Calculations on NaMgBO₃ (#15) with a learned potential, harmonic, at constant volume, on a structure that the potential relaxed and DFT didn't yield a constant-volume heat capacity C_V at 298 K (MLIP, harmonic approximation) of 100.8 J/(mol K).
Calculations on AgAu5Bi (P4/mmm) with r²SCAN yield a distance to the convex hull of 63 meV per atom, a cohesion energy of 3.16 eV/atom, a total DOS at the Fermi energy of 0.39 per eV per atom, a band value of the electronic specific heat coefficient of 6.44 mJ/(mol K²), a theoretical density of 15.16 g/cm^3 and a formation energy per atom including spin-orbit coupling of 0.051 eV/atom.
Calculations on UNBr (uranium nitride bromide) (#166) with r2SCAN+rVV10 yield a distance to the convex hull of 25 meV per atom, a cohesion energy of 5.91 eV/atom, a total DOS at the Fermi energy of 0.74 per eV per atom, a band value of the electronic specific heat coefficient of 5.22 mJ/(mol K²), a theoretical density of 8.61 g/cm^3 and a formation energy per atom including spin-orbit coupling of -1.835 eV/atom.
Calculations on YRh2GaGe (P4/nmm) with PBEsol+DMFT yield an electronic specific-heat coefficient γ of 7.490 mJ/(mol K²).
Calculations on Ca2MgCu6 (P-3m1) with r²SCAN yield a distance to the convex hull of 116 meV per atom, a cohesion energy of 3.25 eV/atom, a total DOS at the Fermi energy of 0.47 per eV per atom, a band value of the electronic specific heat coefficient of 10.08 mJ/(mol K²) and a theoretical density of 5.22 g/cm^3.
Calculations on NiBi₄ (#125) with PBEsol+DMFT (remark: doubtful: the k-mesh, or the interpolation on it, may be too coarse) yield an electronic specific-heat coefficient γ of 9.040 mJ/(mol K²).
Calculations on La₃SnO (#12) with r2SCAN+rVV10 yield a distance to the convex hull of 93 meV per atom, a cohesion energy of 5.43 eV/atom, a total DOS at the Fermi energy of 0.62 per eV per atom, a band value of the electronic specific heat coefficient of 7.35 mJ/(mol K²), a theoretical density of 6.29 g/cm^3 and a formation energy per atom including spin-orbit coupling of -1.633 eV/atom.
With r²SCAN, we obtain for NaGaGe₂O₆ clinopyroxene a vibrational entropy S_vib at T = 50 K of 10 J/(mol K), a vibrational entropy S_vib at T = 100 K of 43 J/(mol K), a vibrational entropy S_vib at T = 200 K of 121 J/(mol K), a vibrational entropy S_vib at T = 298 K of 187 J/(mol K), a vibrational entropy S_vib at T = 600 K of 332 J/(mol K) and a vibrational entropy S_vib at T = 1000 K of 452 J/(mol K).
With r²SCAN, we obtain for antiperovskite tetracobalt nitride (Co4N) a distance to the convex hull of 94 meV per atom, a cohesion energy of 4.65 eV/atom, a total DOS at the Fermi energy of 0.98 per eV per atom, a band value of the electronic specific heat coefficient of 11.50 mJ/(mol K²) and a theoretical density of 8.16 g/cm^3.
With r2SCAN+U, we obtain for MnGaIrO6 (C2/c) a C_V at 50 K of 18.0 J/(mol K), a C_V at 100 K of 56.7 J/(mol K), a C_V at 200 K of 126.0 J/(mol K), a C_V at 298 K of 165.6 J/(mol K), a C_V at 600 K of 206.1 J/(mol K) and a C_V at 1000 K of 217.8 J/(mol K).
With r²SCAN, we obtain for Ti(AsO₄)F (#15) a C_V at 50 K of 18.2 J/(mol K), a C_V at 100 K of 51.8 J/(mol K), a C_V at 200 K of 100.1 J/(mol K), a C_V at 298 K of 126.7 J/(mol K), a C_V at 600 K of 158.2 J/(mol K) and a C_V at 1000 K of 168.0 J/(mol K).
With r²SCAN, we obtain for ScCo₃Ge₂ (#12) a distance to the convex hull of 59 meV per atom, a cohesion energy of 4.67 eV/atom, a total DOS at the Fermi energy of 0.42 per eV per atom, a band value of the electronic specific heat coefficient of 5.94 mJ/(mol K²) and a theoretical density of 7.26 g/cm^3.
Calculations on Ag2ScAlTe4 (I-4) with r2SCAN+rVV10 yield a C_V at 50 K of 96.0 J/(mol K), a C_V at 100 K of 146.4 J/(mol K), a C_V at 200 K of 180.8 J/(mol K), a C_V at 298 K of 190.4 J/(mol K), a C_V at 600 K of 196.8 J/(mol K) and a C_V at 1000 K of 198.4 J/(mol K).
With r²SCAN, we obtain for TaMoNi₁₄ (#123) a distance to the convex hull of 39 meV per atom, a cohesion energy of 4.98 eV/atom, a total DOS at the Fermi energy of 0.99 per eV per atom, a band value of the electronic specific heat coefficient of 37.3 mJ/(mol K²), a theoretical density of 10.22 g/cm^3 and a formation energy per atom including spin-orbit coupling of -0.062 eV/atom.
With r²SCAN, we obtain for RhAl₃ (#194) a distance to the convex hull of 5 meV per atom, a cohesion energy of 4.75 eV/atom, a total DOS at the Fermi energy of 0.17 per eV per atom, a band value of the electronic specific heat coefficient of 1.56 mJ/(mol K²) and a theoretical density of 5.03 g/cm^3.
With r2SCAN, quasi-harmonic to first order, at constant pressure, with the electrons' part, if any, we obtain for type-I clathrate Ba₄Au₃Si₂₀ a heat capacity at constant pressure at 300 K (r2SCAN) of 602 J/(mol K).
With r2SCAN, quasi-harmonic to first order, at constant pressure, with the electrons' part, if any, we obtain for Lu₂RuAl (#123) a heat capacity at constant pressure at 300 K (r2SCAN) of 97.2 J/(mol K).
Calculations on C18H20CoN4O6 (P-1) with r2SCAN+rVV10 yield a vibrational entropy S_vib at T = 50 K of 49 J/(mol K), a vibrational entropy S_vib at T = 100 K of 147 J/(mol K), a vibrational entropy S_vib at T = 200 K of 318 J/(mol K), a vibrational entropy S_vib at T = 298 K of 475 J/(mol K), a vibrational entropy S_vib at T = 600 K of 902 J/(mol K) and a vibrational entropy S_vib at T = 1000 K of 1343 J/(mol K).
Calculations on CeNiIn (#189) (element: Ni) with PBEsol, harmonic, at constant volume yield a constant-volume heat capacity at 298 K (PBEsol, harmonic approximation) of 72.6 J/(mol K).
Calculations on amorphous Hf56Ta44 oxide with r2SCAN+rVV10 (remark: a learned potential made the glass) yield a vibrational entropy at 300 K of 2.47 k_B per atom and a zero-point vibrational energy of 69.7 meV per atom.
Calculations on NiRh₃Ag₂Cu₆ (#107) with PBEsol+DMFT yield an electronic specific-heat coefficient γ of 57.96 mJ/(mol K²).
With r2SCAN+rVV10, we obtain for Rb(NH₃)₂S (#15) a distance to the convex hull of 57 meV per atom, a cohesion energy of 3.22 eV/atom, a total DOS at the Fermi energy of 0.01 per eV per atom, a band value of the electronic specific heat coefficient of 0.2 mJ/(mol K²) and a theoretical density of 2.08 g/cm^3.
With r²SCAN, we obtain for BaEu₂ZnO₅ (#62) a vibrational entropy S_vib at T = 50 K of 21.6 J/(mol K), a vibrational entropy S_vib at T = 100 K of 72.0 J/(mol K), a vibrational entropy S_vib at T = 200 K of 166.5 J/(mol K), a vibrational entropy S_vib at T = 298 K of 239.4 J/(mol K), a vibrational entropy S_vib at T = 600 K of 384.3 J/(mol K) and a vibrational entropy S_vib at T = 1000 K of 495.9 J/(mol K).
Calculations on amorphous As38Ge29Se33 with r2SCAN+rVV10 (remark: a learned potential made the glass) yield a vibrational entropy at 300 K of 4.59 k_B per atom and a zero-point vibrational energy of 28.4 meV per atom.
With PBEsol+DMFT at 600 K with a fixed double counting, we obtain for ZrTi₃Cr₂Mn₆ (#156) (double counting: fixed, bands: pbesol, kelvin: 600) a magnetic-ion share of the DMFT DOS at the gap edge where that share is smaller (0 if gapless or if a wide band sets the gap) of 0.00 % and an electronic heat capacity coefficient by DMFT of 78 mJ/(mol K²).
With r²SCAN, we obtain for BaPt₂S₃ (#92) a vibrational entropy S_vib at T = 50 K of 33.6 J/(mol K), a vibrational entropy S_vib at T = 100 K of 81.0 J/(mol K), a vibrational entropy S_vib at T = 200 K of 153.0 J/(mol K), a vibrational entropy S_vib at T = 298 K of 204.6 J/(mol K), a vibrational entropy S_vib at T = 600 K of 303.6 J/(mol K) and a vibrational entropy S_vib at T = 1000 K of 378.6 J/(mol K).
With r²SCAN, we obtain for Ti₄SnSb (#107) a distance to the convex hull of 21 meV per atom, a cohesion energy of 4.54 eV/atom, a total DOS at the Fermi energy of 0.53 per eV per atom, a band value of the electronic specific heat coefficient of 7.50 mJ/(mol K²), a theoretical density of 6.28 g/cm^3 and a formation energy per atom including spin-orbit coupling of -0.445 eV/atom.
Calculations on ScIr₂Si₄ (#62) with r²SCAN yield a distance to the convex hull of 37 meV per atom, a cohesion energy of 6.07 eV/atom, a total DOS at the Fermi energy of 0.20 per eV per atom, a band value of the electronic specific heat coefficient of 3.36 mJ/(mol K²), a theoretical density of 8.58 g/cm^3 and a formation energy per atom including spin-orbit coupling of -0.785 eV/atom.
With r²SCAN, we obtain for Zr5FeSn3 (P63/mcm) a distance to the convex hull of 26 meV per atom, a cohesion energy of 5.31 eV/atom, a total DOS at the Fermi energy of 0.59 per eV per atom, a band value of the electronic specific heat coefficient of 12.51 mJ/(mol K²), a theoretical density of 7.55 g/cm^3 and a formation energy per atom including spin-orbit coupling of -0.542 eV/atom.
With PBEsol+DMFT, we obtain for YFe₆Si₆ (101̄1) (#191) (3.7 Å thick layer) an electronic specific-heat coefficient γ of 255.6 mJ/(mol K²).
With harmonic phonons in HSE06 (as a correction to r2SCAN's), we obtain for RbCuS (#194) (element: Cu) an ω_upper/ω_lower of the lowest phonon gap (HSE06, 1 if none) of 1.14, a ZPE (HSE06) of 25.7 meV per atom, a HSE06 vibrational entropy S_vib at 298 K of 118.2 J/(mol K), a heat capacity at 298 K in the harmonic approximation (HSE06) of 71.4 J/(mol K), a copper phonon band centre (HSE06 hybrid functional) of 121 cm^-1 and an average force constant of copper (HSE06) of 64 N/m.
With GGA-PBEsol, we obtain for WGe₂ (tungsten digermanide) (#139) a S(298.15 K) of 93.60 J/(mol K).